Calculated properties

| crystal | symmetry | functional | result |
|---|---|---|---|
| yttrium ruthenium germanide (YRu2Ge2) | I4/mmm | DFT (r2SCAN) | conventional cell volume (Z = 2) 176.4 Å³; volume per atom 17.64 Å³ |
| rock-salt strontium selenide | Fm-3m | r2SCAN+rVV10 | cell volume V (8 atoms) 243.3 Å³ |
| iron hydride (Fe2H) | P-4m2 | DFT (r2SCAN) | volume of the unit cell (Z = 1) 26.22 Å³ |
| intermetallic NiZnAl | P4_2/mmc | SCAN | unit cell volume 86.22 Å³; number of formula units Z 2 |
| magnesium aluminum boride (MgAl2B6) | P6/mmm | PET-OMAD-S (machine-learned potential) | conventional cell volume 78.24 Å³; number of atoms in the cell 9 |
| diphosphorus tetrachloride (P2Cl4) | P2_1/c | rev-vdW-DF2 | cell volume V (12 atoms) 322.3 Å³ |
| intermetallic Sr2PdZn | R3m | PET-OMat-S (machine-learned potential) | unit cell volume (hexagonal axes) 428.6 Å³; number of formula units Z 3; volume per atom 35.71 Å³ |
| intermetallic HfTi5Sn3 | P6_3/mcm | DFT (r2SCAN) | cell volume (18 atoms) 337.9 Å³ |
| ordered Hf0.5Ti2.5CN | C2 | MACE-MPA-0 (machine-learned potential) | unit-cell volume (20 atoms) 241.5 Å³ |
| Cd2SeS | P-4m2 | Stillinger-Weber (force field) | volume of the conventional unit cell 104.9 Å³; number of formula units Z 1; volume per atom 26.23 Å³ |
| NaTlWS4 | P21/m | r2SCAN+rVV10 | unit-cell volume 369.5 Å³; number of formula units Z 2 |
| Ba2GaBi | Amm2 | DFT (r2SCAN) | unit-cell volume (8 atoms) 309.5 Å³ |